Q: What does DFT (r2SCAN) give for Ca3Y3N5 in P-1?
A: The cell volume V (Z = 2) is 372.2 Å³ and the volume per atom is 16.92 Å³.

Task: estimate the PET-OMAD-S (machine-learned potential) result for Ca2PI in R-3m.
Answer: cell volume V (hexagonal axes, 12 atoms) 342.4 Å³

Task: estimate the WC result for wurtzite MgTe.
Answer: cell volume V (4 atoms) 134.0 Å³

Q: What does DFT (r2SCAN) give for Li2MgZnH6 in R3?
A: The cell volume V (hexagonal axes) is 265.6 Å³ and the number of formula units Z is 3.

Task: estimate the r2SCAN+rVV10 result for SnWO3 in P-6.
Answer: cell volume V (Z = 16) 1153 Å³

Task: estimate the r2SCAN+SOC result for Nb2WCN2 in Amm2.
Answer: cell volume V (12 atoms) 129.4 Å³ and volume per atom 10.79 Å³

Q: What does r2SCAN+rVV10 give for MgAuScSiS4 in C2/m?
A: The cell volume V (Z = 4) is 774.4 Å³.

Q: What does DFT-PBEsol give for In3Al2As4P in P1?
A: The cell volume V is 253.2 Å³ and the number of formula units Z is 1.